compound, space group, functional, isochoric heat capacity (50 K) [J/(mol K)], isochoric heat capacity (100 K) [J/(mol K)], isochoric heat capacity (200 K) [J/(mol K)], isochoric heat capacity (298 K) [J/(mol K)], isochoric heat capacity (600 K) [J/(mol K)], isochoric heat capacity (1000 K) [J/(mol K)]
Sr2AgRuO6, "R3, no. 146", r2SCAN, 52, 111, 179, 210, 238, 245
BaSn2S5, "Pccn, no. 56", r²SCAN+rVV10, 58.4, 115.2, 166.4, 183.2, 195.2, 197.6
Ca4IrO6, R-3c, r2SCAN, 29, 96, 185, 224, 260, 270
BeCdGe2As4, "I-4, no. 82", r2SCAN, 53.6, 111.2, 163.2, 180.8, 194.4, 197.6
C4H12N2NiO6S2, "P2_1/c, no. 14", r²SCAN+rVV10, 46, 113, 202, 273, 427, 529
KLuO2, R-3m, r2SCAN, 17.6, 43.2, 73.2, 85.6, 95.6, 98.4
YPdIn, "P-62m, no. 189", r2SCAN, 34.2, 59.4, 70.5, 72.9, 74.4, 74.7
Ca2MoO5, "C2, no. 5", r2SCAN, 22.4, 64.0, 122.4, 152.8, 184.8, 193.6
Cr2TiO5, "Cmcm, no. 63", r²SCAN+U, 8.0, 40.0, 104.8, 142.4, 181.6, 192.8
YbCuAl2, "R-3m, no. 166", r2SCAN, 29.2, 59.6, 84.8, 92.4, 98.0, 99.2
K2S2, "P-62m, no. 189", r²SCAN+rVV10, 36.4, 69.2, 88.4, 94.0, 98.0, 99.2
CuInSeS, "R3m, no. 160", r2SCAN, 36.0, 65.6, 88.0, 94.0, 98.4, 99.2
V3MoO6, "R3, no. 146", r²SCAN+U, 15, 61, 145, 190, 232, 243
tetragonal Pt2Si, -, r2SCAN, 22.5, 44.1, 62.4, 68.4, 73.2, 74.1
CuPt2S4, P2/m, r2SCAN, 35.0, 81.9, 135.8, 154.7, 169.4, 172.9
Ba3MgIrO6, "R-3c, no. 167", r2SCAN, 53, 118, 196, 231, 262, 270